First-principles data

Calculations on Lu4C3 (space group I-43d) with r²SCAN yield a bulk modulus of 100 GPa. With r²SCAN, we obtain for Pt4Mg3Sc (space group Pmma) a bulk modulus of 138 GPa. Calculations on YNiB4 (space group Pbam) with r²SCAN yield a bulk modulus of 203 GPa. With HISS, we obtain for GaCu2TiLa (space group I-4m2) (remark: doubtful: it relaxed to a cell whose proportions differ from the given one's by over 8%) a bulk modulus of 87 GPa. With PET-OMAD-S (machine-learned potential), we obtain for CaAl2Te4 (space group I422) a bulk modulus of 29 GPa. Calculations on SnGaCuS4 (space group I-4) with r²SCAN yield a bulk modulus of 45 GPa. With PBEsol, we obtain for Mg3LiRbO4 (space group Cm) a bulk modulus of 79 GPa. When BaF2 (Fm-3m) is measured, the bulk modulus is 57 GPa. With HSEsol, we obtain for cubic barium difluoride a bulk modulus of 64 GPa. Calculations on Cu3IrTi4 (space group P4mm) with PBEsol yield a bulk modulus of 161 GPa. With r²SCAN+rVV10, we obtain for C15H9BF2O3 (space group P-1) a bulk modulus of 13 GPa. Calculations on Ir3Rh3V2 (space group Amm2) with r²SCAN yield a bulk modulus of 314 GPa. Calculations on PdCu4Ag2In2 (space group C2/m) with PET-OMat-S (machine-learned potential) yield a bulk modulus of 104 GPa.